First-principles data

r2SCAN + SOC run on stannite copper cadmium germanium sulfide, CB electrons (remark: The undoped crystal's own electrons and holes change the coefficient by 10 μV/K or more up to 10¹⁸ per cm³ at 900 K, and the second set's often at heavier doping and lower temperature too. Those values hang on the gap, and on giving electrons and holes the same relaxation time. r2SCAN usually makes a gap too narrow. HSE06 gives these bands a gap of 1.60 eV) finished: Seebeck coefficient at 300 K (doping 1e+18 per cm³) = -252 μV/K, Seebeck coefficient at 300 K (doping 1e+19 per cm³) = -95 μV/K, Seebeck coefficient at 300 K (doping 1e+20 per cm³) = -29 μV/K
DFT-r2SCAN run on HfSiTe4 (Cmc21) finished: distance from the electrons' edge to the other spin's = 0.00 eV, electrons' distance to the next band at their edge = 0.00 eV, holes' least distance to the next band, among the states near their edge = 0.18 eV, hole mass in the lightest direction = 0.41 mₑ, hole mass in the heaviest direction = 0.96 mₑ, distance from the holes' edge to the other spin's = 0.00 eV